Formula  Space group  Functional  Computed band gap [eV]
RhSeI  P3m1  HSE06  0.83